melt-quenched amorphous (La2O3)0.397(Nb2O5)0.19(ZrO2)0.333(HfO2)0.079 by r²SCAN+rVV10 (remark: a learned potential made the glass; this method failed its lab check; its conductivities tend to be low) -> 100 K thermal conductivity by the Allen-Feldman (AF) method 0.408 W/m-K, 150 K thermal conductivity by the Allen-Feldman (AF) method 0.548 W/m-K, 200 K thermal conductivity by the Allen-Feldman (AF) method 0.648 W/m-K, 250 K thermal conductivity by the Allen-Feldman (AF) method 0.718 W/m-K, 400 K thermal conductivity by the Allen-Feldman (AF) method 0.827 W/m-K, 500 K thermal conductivity by the Allen-Feldman (AF) method 0.860 W/m-K
AmVSiO5 [No. 2] by r²SCAN+U shifted to the HSE06 gap -> calculated absorption onset relative to the band gap 0.02 eV, optical absorption edge at 10 μm⁻¹ (direct transitions only) 2.09 eV, theoretical maximum power conversion efficiency of a 0.5 μm thick solar cell from direct absorption 20.7 %
AlGeTe3 [No. 162], 2D sheet, layer count 1 by HSE06+D3 -> average nearest-neighbour interatomic distance 2.587 Å, vertical height h between the lowest and highest atoms 3.525 Å, length of lattice vector a 6.904 Å
LiHg2BSe4 [I-4], -1.5% biaxial strain in the (001) plane by PBE0 -> lowest q = 0 optical phonon frequency ν_opt (minus sign if imaginary) 32.61 cm-1
YAgSe2 [No. 113], 300 K by r²SCAN -> third- to second-order force ratio F3/F2 in percent at classical thermal displacements 23, percent 4-phonon contribution to τ⁻¹ of heat-carrying phonons 15, percentage contribution of tunneling to thermal conductivity 13
MgRhAl2 [Cmcm] by r²SCAN -> density of states at the Fermi level 0.38 per eV per atom
Sr2Ru2Rh3B4 [No. 69] by r²SCAN -> elastic constant C44 59.5 GPa, elastic constant C55 76.6 GPa, elastic constant C66 64.9 GPa
TaFeAs [No. 189] by r²SCAN (remark: doubtful: it relaxed to a cell whose proportions differ from the given one's by over 8%) -> polycrystalline transverse sound velocity 2.591 km/s, ΘD (elastic) 355.3 K
InP3 [No. 166], (01-12) facet, terminated by 2 P over P by r²SCAN -> displacement of surface phosphorus atoms away from the middle of the slab -0.38 Å
FeTh2Se5 [C2/c] by r²SCAN -> principal component of the electric field gradient at the iron site -12.4 ×10²¹ V/m², Fe quadrupolar asymmetry parameter ηQ 0.99, principal component of the electric field gradient at the thorium site -14.4 ×10²¹ V/m², Th quadrupolar asymmetry parameter ηQ 0.77, unsigned quadrupole coupling constant (QCC) of Th 1083 MHz, highest-frequency Th NQR line 297 MHz
Ta4NiSi [No. 124] by r²SCAN -> bulk modulus 228 GPa
Zr2TaSe6 [No. 12] by r²SCAN+rVV10 -> unsigned quadrupole coupling constant (QCC) of Ta 1109 MHz, highest-frequency Ta NQR line 228 MHz
NaTlTiCl6 [No. 149] by r²SCAN+rVV10 -> E_hull 56 meV per atom, atomisation energy per atom 3.60 eV/atom, ρ_calc 3.21 g cm⁻³, formation energy with SOC -1.770 eV/atom
NbVO4 [No. 88] by r²SCAN+U -> net magnetization 0.33 μ_B/atom
YBiSn2O7 [No. 74], electrons as charge carriers by r²SCAN + spin-orbit coupling -> maximum PF/τ at 300 K with a Seebeck coefficient of at least 100 μV/K in magnitude 3.2 ×10¹⁰ W/(m K² s)
Mg5NbIr6 [No. 71] by r²SCAN -> Fermi-level density of states g(EF) in the presence of SOC 0.36 per eV per atom, cohesive energy with SOC 4.91 eV/atom
CsKSe [No. 129] by MS-B86bl -> calculated minimum direct band gap 2.536 eV
Sc6TiIn5 [No. 65] by r²SCAN -> elastic constant C11 148 GPa, elastic constant C12 14.8 GPa, elastic constant C13 68.7 GPa, elastic constant C22 143 GPa, elastic constant C23 61.1 GPa, elastic constant C33 90.0 GPa
Cs2RbCo(CN)6 [P21/c] by r²SCAN -> elastic constant C44 5.1 GPa, elastic constant C55 3.4 GPa, elastic constant C66 7.2 GPa, elastic constant C15 0.3 GPa, elastic constant C25 -0.5 GPa, elastic constant C35 2.2 GPa
SrEr2O4 [No. 62], 300 K by r²SCAN -> median mean free path of heat carriers 30 nm, median group velocity of heat-carrying phonons 2.6 km/s, median relaxation time of heat-carrying phonons 10 ps
C17H15CuNO4 [P-1] by r²SCAN+rVV10 -> principal component of the electric field gradient at the nitrogen site -7.34 ×10²¹ V/m², N quadrupolar asymmetry parameter ηQ 0.12, unsigned quadrupole coupling constant (QCC) of N 3.63 MHz, highest-frequency N NQR line 2.83 MHz, principal component of the electric field gradient at the copper site -18.1 ×10²¹ V/m², Cu quadrupolar asymmetry parameter ηQ 0.02
Au3Sn2Bi3 [No. 63] by r²SCAN+rVV10 -> hyperbolic bandwidth 0.00 eV, mean ε2 over 800–2500 nm (interband only, no Drude term) 74
FePd6Zn5 [C2/m], (100) surface, 19.6 Å film by PBEsol+DMFT -> maximum PM-phase persistent d-shell moment 2.768 Bohr magnetons, instantaneous d-shell moment (maximum over sites) 2.864 Bohr magnetons
Pd2Cu2Au [No. 12] by r²SCAN -> free-carrier plasma frequency 5.36 eV, RMS Fermi velocity 7.17 ×10⁵ m/s, product of electrical resistivity ρ and carrier mean free path λ 13.2 ×10⁻¹⁶ Ω m², minimum plasma frequency 5.07 eV, largest principal plasma frequency 5.82 eV, product of bulk resistivity and mean free path (ρ0λ) along the optimal axis 12.0 ×10⁻¹⁶ Ω m²